Simulation summary

r2SCAN+rVV10 gives Na3Ba4CuTe4F4 (P-42m) a conventional cell volume of 413.6 Å³ and a number of atoms in the cell of 16.
DFT-r2SCAN predicts that orthorhombic Ba3In2Te2S4 (Imm2) has a conventional cell volume of 735.2 Å³ and a number of formula units Z of 2.